| Crystal | Symmetry | Functional | Remark | Result |
|---|---|---|---|---|
| TiIrCoGe | #119 | DFT (PBEsol) | - | unit cell volume 105.0 Å³; number of atoms in the cell 8 |
| BaSiTeO₆ | #188 | r2SCAN+D3(BJ)-ATM | - | unit cell volume 248.7 Å³; number of formula units Z 2 |
| HfZrS₄ | #11 | PET-OMat-S (machine-learned potential) | - | unit cell volume (12 atoms) 244.0 Å³ |
| MoSb2 | Pnnm | DFT (PBEsol) | - | unit cell volume 137.8 Å³; number of formula units Z 2 |
| Ba₂Sr₄Y₃W₆N₁₈ | #139 | r2SCAN meta-GGA | - | unit cell volume (Z = 2) 955.0 Å³; volume per atom 14.47 Å³ |
| A15 V₃Ga | - | DFT (PBEsol) | - | unit cell volume 105.4 Å³; number of formula units Z 2; volume per atom 13.18 Å³ |
| Ti2Sn | P63/mmc | MACE-MPA-0 (machine-learned potential) | - | unit cell volume 109.2 Å³; number of atoms in the cell 6; volume per atom 18.20 Å³ |
| AsF3 | Fm-3m | BLYP+D3 | - | unit cell volume (Z = 4) 170.8 Å³ |
| LaPt₂Sn | #166 | PET-OMAD-S (machine-learned potential) | - | unit cell volume (hexagonal axes) 265.6 Å³; number of formula units Z 3; volume per atom 22.13 Å³ |
| MnScN₂ | #12 | r2SCAN meta-GGA | - | unit cell volume 82.80 Å³; number of formula units Z 2 |
| Ta₂Co₃Si | #166 | r2SCAN meta-GGA | - | unit cell volume (hexagonal axes) 225.5 Å³; number of formula units Z 3 |
| SrBiPtO₆ | #149 | r2SCAN meta-GGA | - | unit cell volume 135.6 Å³; number of atoms in the cell 9 |
| V₂Fe₃Ni₃ | #47 | r2SCAN meta-GGA | doubtful | unit cell volume (8 atoms) 91.74 Å³ |
| MnAl₂ | #123 | r2SCAN meta-GGA | - | unit cell volume 49.29 Å³; number of atoms in the cell 3 |
| CuNi₂O₄ | #227 | r2SCAN meta-GGA | - | unit cell volume 533.7 Å³; number of atoms in the cell 56 |
| FeAl₂O₄ spinel | - | HSE06 hybrid DFT | - | unit cell volume (Z = 8) 539.3 Å³ |